Simulation summary

CaSnSe3 (R-3, #148), temperature: 300 K / r²SCAN+rVV10 / single-grain lattice thermal conductivity κl (a axis, 100 nm grain): 1.7 W m-1 K-1 / κL along b in a single 100 nm grain: 1.7 W m-1 K-1 / phonon thermal conductivity in the c direction inside one 100 nm grain: 1.6 W m-1 K-1
Cs2TlGaCl6 (Fm-3m) / BEEF-vdW / calculated Eg^dir: 3.125 eV
MgNb2S4 (Pnnm), (100) surface, 8.6 Å film / r²SCAN+SOC (remark: doubtful: it includes the strain energy of another functional's geometry) / surface energy γ: 1.56 J m-2
Al7B18 (R-3m, #166), spin-orbit: if heavy / r²SCAN with the coupling to phonons / γ (r2SCAN, with SOC correction if any): 13.92 mJ/(mol K²)